DFT results

Compound; Space group; Method; Remark; Result
W2MoSe9 (tungsten molybdenum selenide); P-3m1, no. 164; DFT-r2SCAN; -; volume of the unit cell (Z = 1) 356.9 Å³
TiGeO3; R-3; r²SCAN+U+rVV10; -; "volume of the unit cell (hexagonal axes) 414.9 Å³; number of atoms in the cell 30; volume per atom 13.83 Å³"
Co-Ni-Ga compound CoNiGa2; Pm, no. 6; DFT-PBEsol; -; "volume of the unit cell 48.60 Å³; number of formula units Z 1"
Mg-Tl compound Mg5Tl; Cm, no. 8; DFT-r2SCAN; -; "volume of the unit cell 834.8 Å³; number of formula units Z 6"
NaAlSn2O6 (sodium aluminum tin oxide); R3, no. 146; DFT (LDA); -; "volume of the unit cell (hexagonal axes, 30 atoms) 332.5 Å³; volume per atom 11.08 Å³"
ZrWI7 (zirconium tungsten iodide); Cm, no. 8; r²SCAN+rVV10; -; "volume of the unit cell 1416 Å³; number of atoms in the cell 36"
NaSmP2S6; P2_1/c, no. 14; revPBE+D3; -; "volume of the unit cell 824.8 Å³; number of formula units Z 4"
Mg-Cu compound Mg2Cu; I4/mcm, no. 140; DFT-r2SCAN; -; "volume of the unit cell (12 atoms) 213.4 Å³; volume per atom 17.78 Å³"
Si7C; Amm2; GFN1-xTB (tight binding); -; volume of the unit cell (Z = 2) 305.3 Å³
In2TeS; Ima2, no. 46; optB88-vdW; -; "volume of the unit cell 485.3 Å³; number of formula units Z 4"
RbBa2TlI6 (rubidium barium thallium iodide); R3, no. 146; r²SCAN+D4; -; "volume of the unit cell (hexagonal axes) 1600 Å³; number of formula units Z 3; volume per atom 53.34 Å³"
Pt-Pd-Cu compound Pt5PdCu4; P4/mmm, no. 123; DFT-PBEsol; -; "volume of the unit cell 135.5 Å³; number of formula units Z 1"
Mn-Fe-Pt-Ni compound MnFe3PtNi; Pmm2, no. 25; DFT-PBEsol; doubtful; "volume of the unit cell (6 atoms) 69.97 Å³; volume per atom 11.66 Å³"
CaF2-type PtGa2; -; DFT-PBEsol; -; volume of the unit cell (Z = 4) 207.7 Å³
LaTa5N4 (lanthanum tantalum nitride); Pca2_1, no. 29; DFT-r2SCAN; -; "volume of the unit cell 1167 Å³; number of atoms in the cell 80; volume per atom 14.59 Å³"
TcSn16Ge8Si7; P-4; DFT-r2SCAN; -; "volume of the unit cell 903.0 Å³; number of atoms in the cell 32"
antiperovskite Sr3PbO; Pm-3m, no. 221; DFT-r2SCAN; -; volume of the unit cell (5 atoms) 138.0 Å³
Ti2TaVSi4 (titanium tantalum vanadium silicide); Pmmm, no. 47; DFT-PBEsol; -; "volume of the unit cell 112.8 Å³; number of atoms in the cell 8"
layered Li2MnO3; -; MACE-MPA-0+D3(BJ) (machine-learned potential); -; volume of the unit cell (24 atoms) 202.8 Å³
Cu-Ti-Al compound CuTi4Al5; P4/mmm, no. 123; DFT-HSE06; -; volume of the unit cell (Z = 1) 154.7 Å³
alpha-zirconium; P6_3/mmc, no. 194; DFT-r2SCAN; -; "volume of the unit cell 47.00 Å³; number of atoms in the cell 2"
CuAgAsP3; P2_1, no. 4; r²SCAN+rVV10; -; "volume of the unit cell 217.3 Å³; number of atoms in the cell 12; volume per atom 18.11 Å³"
Fe3Sb2O4Br4; Cmce; r²SCAN+U+rVV10; -; volume of the unit cell (Z = 4) 1128 Å³
Ca-Ag-Zn compound Ca6Ag2Zn; Fmmm, no. 69; DFT-r2SCAN; -; "volume of the unit cell 1103 Å³; number of formula units Z 4; volume per atom 30.65 Å³"